- tetragonal V$_4$CrFe [P4/mmm], +1% biaxial strain in the (001) plane: PET-OMAD-S (machine-learned potential) lowest optical phonon at the zone centre (negative if imaginary) 110.1 cm⁻¹